DFT results

Q: What does r2SCAN+rVV10 give for uranium trioxide [Cmmm, no. 65]?
A: The net magnetic moment is 0.00 μB/formula unit.

Task: estimate the PBE+U result for SrLaVO₄ [Aem2, no. 39] (remark: another spin order may be lower).
Answer: net magnetic moment 2.00 μB/formula unit

Q: What does DFT (r2SCAN) give for La₃Mg₂Sb₃O₁₄ [Cm, no. 8]?
A: The net magnetic moment is 0.00 μB/formula unit.

Task: estimate the vdW-DF-C09 result for VMn₃Te₈ [R3̄m, no. 166].
Answer: net magnetic moment 10.54 μB/formula unit

Q: What does DFT (r2SCAN) give for Fe2PtCu [I4/mmm]?
A: The net magnetic moment is 6.54 μB/formula unit.

Task: estimate the DFT (r2SCAN) result for KZr₂S₂ [P3̄m1, no. 164] (remark: the magnetic order is undecided).
Answer: net magnetic moment 0.4 μB/formula unit

Q: What does r2SCAN+U+rVV10 give for LiVF₆ [P2₁, no. 4]?
A: The net magnetic moment is 0.00 μB/formula unit.

Task: estimate the DFT (r2SCAN) result for V₄GaSn [P4/mmm, no. 123].
Answer: net magnetic moment 0.00 μB/formula unit

Task: estimate the DFT (r2SCAN) result for Pu₂Hg₃Bi₃ [P4̄m2, no. 115].
Answer: net magnetic moment 0.00 μB/formula unit

Q: What does DFT (r2SCAN) give for Co3IrSiGe [Pm] (remark: another spin order may be lower)?
A: The net magnetic moment is 3.03 μB/formula unit.

Q: What does DFT (r2SCAN) give for LaMn₂Be₂ [I4/mmm, no. 139]?
A: The net magnetic moment is 0.00 μB/formula unit.

Task: estimate the DFT (r2SCAN) result for Co₂BiNO₆ [Cmcm, no. 63].
Answer: net magnetic moment 0.00 μB/formula unit

Task: estimate the r2SCAN+rVV10 result for CuCoIn₂Se₅ [P1, no. 1] (remark: the magnetic order is undecided).
Answer: net magnetic moment 0.12 μB/formula unit

Task: estimate the r2SCAN+rVV10 result for AlVSi7O18 [P1].
Answer: net magnetic moment 0.00 μB/formula unit

Q: What does DFT (r2SCAN) give for TbAu2Al2 [P4/nmm] (remark: 4f moments left out)?
A: The net magnetic moment is 0.00 μB/formula unit.

Q: What does DFT (r2SCAN) give for Ca₂ZrS₄ [Cmmm, no. 65]?
A: The net magnetic moment is 0.00 μB/formula unit.

Q: What does DFT (r2SCAN) give for Zn3GaN3 [Pmn21]?
A: The net magnetic moment is 0.00 μB/formula unit.

Task: estimate the HSE06+D3 result for AuIn₁₁Si₁₂Se₃₆ [P1, no. 1].
Answer: net magnetic moment 0.00 μB/formula unit

Q: What does r2SCAN+rVV10 give for Ba₃MgSn₃ [C2/m, no. 12]?
A: The net magnetic moment is 0.00 μB/formula unit.

Q: What does PBE+U give for Li2ZnCrF7 [Ima2] (remark: another spin order may be lower)?
A: The net magnetic moment is 3.00 μB/formula unit.

Task: estimate the DFT (r2SCAN) result for ThRu₃C [Pm3̄m, no. 221].
Answer: net magnetic moment 0.00 μB/formula unit

Q: What does r2SCAN+rVV10 give for BiGaTiS5 [P-1]?
A: The net magnetic moment is 0.00 μB/formula unit.

Task: estimate the DFT (r2SCAN) result for BaSr₃Al₂Ir₂SbAsO₆ [P4mm, no. 99].
Answer: net magnetic moment 0.00 μB/formula unit

Task: estimate the PBE+U result for EuPd2Sn2 [P4/nmm] (remark: other calculations of this phase find no net moment).
Answer: net magnetic moment 7.12 μB/formula unit

Q: What does DFT (r2SCAN) give for Mg₂Ni₃Ir [R3̄m, no. 166]?
A: The net magnetic moment is 0.46 μB/formula unit.

Q: What does LAK give for Sr₂LuFeO₆ [Fm3̄m, no. 225] (remark: not the ground state)?
A: The net magnetic moment is 3.0 μB/formula unit.

Q: What does DFT (LDA) give for Ta₂VFe [P4/mmm, no. 123]?
A: The net magnetic moment is 0.00 μB/formula unit.

Task: estimate the DFT-PBE result for MgCdCo₂O₄ [Pm, no. 6] (remark: not the ground state).
Answer: net magnetic moment 6.04 μB/formula unit

Q: What does DFT (r2SCAN) give for PbTh₂N₂ [I4/mmm, no. 139]?
A: The net magnetic moment is 0.00 μB/formula unit.

Q: What does r2SCAN+rVV10 give for ScIn3Se6 [C2/m]?
A: The net magnetic moment is 0.00 μB/formula unit.

Q: What does DFT (r2SCAN) give for K₂PdF₈ [C2/m, no. 12]?
A: The net magnetic moment is 0.00 μB/formula unit.

Q: What does r2SCAN+D4 give for FrLi₃Al₈Sb₄Te₈ [P1, no. 1]?
A: The net magnetic moment is 0.00 μB/formula unit.